DFT results

r²SCAN run on MoAl5 (P6322) finished: entropy at 298.15 K = 132.96 J/(mol K)
r²SCAN run on cubic Mg₅Pt₁₀Si₁₆ (F4̄3m, #216) finished: heat capacity at constant volume (50 K) = 161 J/(mol K), heat capacity at constant volume (100 K) = 375 J/(mol K), heat capacity at constant volume (200 K) = 601 J/(mol K), heat capacity at constant volume (298 K) = 682 J/(mol K), heat capacity at constant volume (600 K) = 747 J/(mol K), heat capacity at constant volume (1000 K) = 763 J/(mol K)
r²SCAN run on tetragonal YSc₂ZnO (P4/mmm, #123) finished: energy above the convex hull = 45 meV/atom, crystal binding energy relative to isolated atoms = 4.75 eV per atom, DOS at the Fermi level = 0.42 per eV per atom, unrenormalized Sommerfeld coefficient γ0 = 5.00 mJ/(mol K²), crystallographic density Dx = 4.81 g/cc
r²SCAN run on tetragonal Fe₄Pt₅Ag (P4/mmm, #123) finished: energy above the convex hull = 11 meV/atom, crystal binding energy relative to isolated atoms = 5.28 eV per atom, DOS at the Fermi level = 0.63 per eV per atom, unrenormalized Sommerfeld coefficient γ0 = 14.8 mJ/(mol K²), crystallographic density Dx = 15.09 g/cc, spin-orbit-corrected formation energy per atom = -0.269 eV per atom
r²SCAN+U run on monoclinic SrCo₂O₄ (P2₁/m, #11) finished: S_vib at 50 K = 3.5 J/(mol K), S_vib at 100 K = 18.9 J/(mol K), S_vib at 200 K = 63.7 J/(mol K), S_vib at 298 K = 107.8 J/(mol K), S_vib at 600 K = 209.3 J/(mol K), S_vib at 1000 K = 293.3 J/(mol K)
r²SCAN+rVV10 run on cubic Sr₆Sn₂ON (Fm3̄m, #225) finished: energy above the convex hull = 0.0 meV/atom, crystal binding energy relative to isolated atoms = 3.93 eV per atom, DOS at the Fermi level = 0.50 per eV per atom, unrenormalized Sommerfeld coefficient γ0 = 11.8 mJ/(mol K²), crystallographic density Dx = 4.79 g/cc, spin-orbit-corrected formation energy per atom = -1.306 eV per atom
PBEsol+DMFT run on AlCrNi2C (P4/mmm) finished: Sommerfeld coefficient = 32.410 mJ/(mol K²)
self-consistent phonons (a learned potential corrected by r²SCAN+D4, on DFT's structure as the potential relaxed it when warm) run on ZrNb2 (P-3m1), temperature: 300 finished: SCPH phonon entropy Sph(300 K) from an ML potential with an r²SCAN correction = 114.3 J/(mol K), minimum T with no imaginary phonon modes (SCPH + r²SCAN-corrected MLIP) = 0.0 K, lattice anharmonicity σ at 300 K (SCPH with an r²SCAN-corrected force field, zero-point effects omitted) = 0.18
r²SCAN run on tetragonal Fe₂Al₃ (I4/mmm, #139) finished: energy above the convex hull = 56 meV/atom, crystal binding energy relative to isolated atoms = 4.22 eV per atom, DOS at the Fermi level = 0.54 per eV per atom, unrenormalized Sommerfeld coefficient γ0 = 6.40 mJ/(mol K²), crystallographic density Dx = 5.15 g/cc
PBEsol+DMFT run on trigonal ScTi₂N₃ (P3̄m1, #164), in the ScHf₂N₃ lattice finished: Sommerfeld coefficient = 7.074 mJ/(mol K²)
PET-MAD, harmonic, on a structure that the potential relaxed and DFT didn't run on hexagonal InSiPS₂ (P6₃mc, #186) finished: upper-to-lower edge frequency ratio of the lowest phonon band gap (machine-learning potential, 1 if no gap) = 1.08, vibrational zero-point energy calculated with a machine learning force field = 47.4 meV/atom, harmonic lattice entropy at 298 K from ML force field phonons = 139.5 J/(mol K)
r²SCAN run on cubic MgNiPdAl (F4̄3m, #216) finished: energy above the convex hull = 111 meV/atom, crystal binding energy relative to isolated atoms = 4.10 eV per atom, DOS at the Fermi level = 0.45 per eV per atom, unrenormalized Sommerfeld coefficient γ0 = 4.28 mJ/(mol K²), crystallographic density Dx = 6.53 g/cc
PBEsol+DMFT run on MgZr2Ti (P4/mmm) finished: Sommerfeld coefficient = 8.676 mJ/(mol K²)
r²SCAN run on Pt₃Sb₂ with 2 of 8 Sb atoms replaced by Zn (remark: it fails the test of stability) finished: ΔV/V on formation from the elements = -7.40 %, formation energy = -0.348 eV/atom, energy with respect to the most stable combination of other phases = 0.068 eV/atom
r²SCAN run on Na2AgP2O7 (C2/c) finished: heat capacity at constant volume (50 K) = 42 J/(mol K), heat capacity at constant volume (100 K) = 98 J/(mol K), heat capacity at constant volume (200 K) = 168 J/(mol K), heat capacity at constant volume (298 K) = 208 J/(mol K), heat capacity at constant volume (600 K) = 264 J/(mol K), heat capacity at constant volume (1000 K) = 284 J/(mol K)
r²SCAN+U+rVV10 run on RbMoBr6 (C2/c) finished: heat capacity at constant volume (50 K) = 105.6 J/(mol K), heat capacity at constant volume (100 K) = 159.2 J/(mol K), heat capacity at constant volume (200 K) = 187.2 J/(mol K), heat capacity at constant volume (298 K) = 193.6 J/(mol K), heat capacity at constant volume (600 K) = 198.4 J/(mol K), heat capacity at constant volume (1000 K) = 199.2 J/(mol K)
r²SCAN+rVV10 run on rhombohedral Ta₃VMoSe₁₀ (R3m, #160) finished: energy above the convex hull = 26 meV/atom, crystal binding energy relative to isolated atoms = 5.07 eV per atom, DOS at the Fermi level = 0.32 per eV per atom, unrenormalized Sommerfeld coefficient γ0 = 11.2 mJ/(mol K²), crystallographic density Dx = 7.58 g/cc, spin-orbit-corrected formation energy per atom = -0.870 eV per atom
r²SCAN run on tetragonal Sc₅NiIr₄ (P4/mmm, #123) finished: energy above the convex hull = 13 meV/atom, crystal binding energy relative to isolated atoms = 6.32 eV per atom, DOS at the Fermi level = 0.31 per eV per atom, unrenormalized Sommerfeld coefficient γ0 = 7.3 mJ/(mol K²), crystallographic density Dx = 10.65 g/cc, cohesive energy including spin-orbit coupling = 6.01 eV per atom
r²SCAN run on tetragonal Y₇Ni₁₆ (I4̄2m, #121) finished: energy above the convex hull = 1 meV/atom, crystal binding energy relative to isolated atoms = 4.86 eV per atom, DOS at the Fermi level = 0.82 per eV per atom, unrenormalized Sommerfeld coefficient γ0 = 44.4 mJ/(mol K²), crystallographic density Dx = 7.34 g/cc
r²SCAN, harmonic run on trigonal ordered Cd₀.₂₅Zn₀.₇₅O (P3m1, #156) finished: upper edge divided by lower edge of the lowest-frequency gap in the r2SCAN phonon spectrum (set to 1 without a gap) = 1.43, r2SCAN ZPE = 55.4 meV/atom, r2SCAN vibrational entropy at 298 K = 48.4 J/(mol K)
r²SCAN+rVV10 run on monoclinic Nd₂HoIn₃Te₆ (C2/m, #12) (remark: 4f levels left out) finished: energy above the convex hull = 38 meV/atom, DOS at the Fermi level = 0.02 per eV per atom, unrenormalized Sommerfeld coefficient γ0 = 0.6 mJ/(mol K²), crystallographic density Dx = 6.33 g/cc, spin-orbit-corrected formation energy per atom = -1.129 eV per atom
r²SCAN run on orthorhombic La₂PdAu (Pmc2₁, #26) finished: energy above the convex hull = 4 meV/atom, crystal binding energy relative to isolated atoms = 4.71 eV per atom, DOS at the Fermi level = 0.84 per eV per atom, unrenormalized Sommerfeld coefficient γ0 = 7.88 mJ/(mol K²), crystallographic density Dx = 9.06 g/cc, spin-orbit-corrected formation energy per atom = -0.882 eV per atom
r²SCAN run on tetragonal ScZr₂Nb (P4/mmm, #123) finished: energy above the convex hull = 110 meV/atom, crystal binding energy relative to isolated atoms = 5.36 eV per atom, DOS at the Fermi level = 1.03 per eV per atom, unrenormalized Sommerfeld coefficient γ0 = 9.76 mJ/(mol K²), crystallographic density Dx = 5.99 g/cc
r²SCAN+rVV10 run on SrIn12Bi6 (R-3) finished: energy above the convex hull = 80 meV/atom, crystal binding energy relative to isolated atoms = 2.64 eV per atom, DOS at the Fermi level = 0.47 per eV per atom, unrenormalized Sommerfeld coefficient γ0 = 20.9 mJ/(mol K²), crystallographic density Dx = 8.02 g/cc, spin-orbit-corrected formation energy per atom = -0.066 eV per atom